We ran r²SCAN on the (3 1 0) face of Ta2Be in I4/mcm and found that its specific surface energy is 2.95 J/m².